According to PET-OMat-S (machine-learned potential), tetragonal Mn2Na2AsSb (P4mm) (remark: doubtful: it relaxed to a cell whose proportions differ from the given one's by over 8%) has a volume of the unit cell of 121.7 Å³ and a number of formula units Z of 1. According to LDA, cubic SnAgSc (F-43m) has a unit cell volume of 254.9 Å³, a number of formula units Z of 4 and a volume per atom of 21.24 Å³. At the SCAN level, orthorhombic Bi2Sr2O5 (Pnma) shows a volume of the unit cell of 672.5 Å³, a number of formula units Z of 4 and a volume per atom of 18.68 Å³. According to r2SCAN+D3(BJ), triclinic C12H8Br2CuN4 (P-1) has a unit-cell volume of 317.0 Å³ and a number of formula units Z of 1.